| Crystal | Symmetry | Case | Theory | Workfunction [eV] |
|---|---|---|---|---|
| hexagonal NdAuIn | P-62m, No. 189 | (11-21)-oriented surface, half a plane of AuIn termination above 2 Au | r2SCAN | 3.71 |